Computed values

RbZn2P3O10 in C2/c
functional: r²SCAN
unit cell volume (Z = 4): 984.3 Å³

MgIrZn2 in No. 139
functional: PET-MAD-S 1.6 (machine-learned potential)
unit cell volume (8 atoms): 114.3 Å³
volume per atom: 14.29 Å³

Ca2MgNi4Al3 in P-4m2
functional: r²SCAN
unit cell volume (Z = 1): 172.1 Å³
volume per atom: 17.21 Å³

fluorite-type AuAl2
functional: EAM (force field)
unit cell volume: 238.5 Å³
number of atoms in the cell: 12

NbReSe4 in No. 187
functional: PBE+D3(BJ)
unit cell volume (6 atoms): 120.5 Å³

LaNiC2 in Amm2
functional: rVV10
unit cell volume (8 atoms): 114.8 Å³

K7Ca8PbBi8Cl48 in No. 2
functional: HSEsol
unit cell volume (Z = 1): 2310 Å³
volume per atom: 32.09 Å³

IrGaO4 in I41md
functional: HISS
unit cell volume: 240.8 Å³
number of formula units Z: 4

Ga6O in R-3m
functional: HSE
unit cell volume (hexagonal axes): 871.6 Å³
number of formula units Z: 6

CdFeCr4S8 in No. 216
functional: r²SCAN
unit cell volume (56 atoms): 1040 Å³

CsLa8AlTi3Ta8O40 in No. 2
functional: r²SCAN
unit cell volume (61 atoms): 977.2 Å³
volume per atom: 16.02 Å³

KCuC2 in P4/mmm
functional: rev-vdW-DF2
unit cell volume (Z = 1): 88.93 Å³
volume per atom: 22.23 Å³

RbAgHgTe2 in No. 12
functional: PET-OMAD-S (machine-learned potential)
unit cell volume: 679.3 Å³
number of atoms in the cell: 20

Ti2Co4InAl in No. 123
functional: r²SCAN
remark: doubtful
unit cell volume (8 atoms): 105.2 Å³

YAg7F12 in No. 2
functional: r²SCAN
unit cell volume (Z = 1): 307.8 Å³
volume per atom: 15.39 Å³

Al5BN6 in P3m1
functional: MACE-MPA-0 (machine-learned potential)
unit cell volume (Z = 1): 119.1 Å³